BiCu₂V (P4₂/mmc, #131) was studied in r²SCAN+rVV10, where its formation energy equals 0.27 eV atom⁻¹.
Within r²SCAN+U, AlNbVO6 (P42nm) is found to have a number of electrons in occupied 2p states per O atom of 4.9 and an occupied O 2p band centre relative to the VBM of -3.37 eV.
Within r²SCAN+U+rVV10, RbFeCO₆Se (R3, #146) is found to have a decomposition energy (negative if stable) of 23 meV/atom.
Within r2SCAN meta-GGA, Mg₂SrSi (P4/nmm, #129) is found to have a distance between the nearest magnesium and silicon atoms of 2.77 Å and a distance between the nearest strontium and silicon atoms of 3.30 Å.
Within r2SCAN meta-GGA, PtNi₃ (I4/mmm, #139) is found to have a number of electrons in occupied 3d states per Ni atom of 8.8, an E_F-referenced center of mass of the occupied Ni 3d partial DOS of -2.22 eV, a number of electrons in occupied 5d states per Pt atom of 9.0 and an E_F-referenced center of mass of the occupied Pt 5d partial DOS of -4.04 eV.
Al₂Pd₂Ce (P4/nmm, #129) was studied in r2SCAN meta-GGA, where its plasma energy ħω_p equals 4.17 eV, its √⟨v_F²⟩ equals 4.19 ×10⁵ m/s, its interconnect figure of merit ρλ equals 12.6 ×10⁻¹⁶ Ω m², its lowest plasma frequency ω_p equals 2.55 eV, its plasma frequency along the direction where it is highest equals 4.77 eV and its ρ × λ (best axis) equals 9.67 ×10⁻¹⁶ Ω m².
Within HSE06 hybrid DFT, ordered BeS₀.₂Te₀.₈ (R3m, #160) (-1% biaxial strain in the (10-10) plane) is found to have a lowest zone-center optical phonon frequency (negative if imaginary) of 50.82 cm^-1.
BiCaSr₂P (P4/mmm, #123) was studied in r²SCAN+rVV10, where its shear modulus equals 26.5 GPa, its E equals 63.9 GPa, its Poisson ratio equals 0.21, its crystallographic density D_x equals 4.26 g/cm³, its bulk modulus of elasticity equals 36.2 GPa and its universal anisotropy index A^U equals 1.0.